DFT results

| formula | symmetry | method | ΔE$_{hull}$ [meV per atom] | E$_{coh}$ [eV per atom] | total density of states (TDOS) at E$_F$ [per eV per atom] | unrenormalized Sommerfeld coefficient γ$_0$ [mJ/(mol K²)] | crystal density [g cm⁻³] |
|---|---|---|---|---|---|---|---|
| Ni$_6$ZnGe | #187 | r²SCAN | 22 | 4.32 | 0.71 | 13.44 | 9.22 |
| Fe3Rh4Zn | Pmmm | r²SCAN | 17 | 4.98 | 0.30 | 5.60 | 9.99 |